Computed values

Compound & Space group & Functional & Elastic constant (C11) [GPa] & Elastic constant (C12) [GPa] & Elastic constant (C13) [GPa] & Elastic constant (C33) [GPa] & Elastic constant (C44) [GPa] & Elastic constant (C14) [GPa] \\
\hline
UTl₆O₁₂ & R-3, no. 148 & DFT (r2SCAN) & 172 & 108 & 112 & 193 & 43.5 & -13.0 \\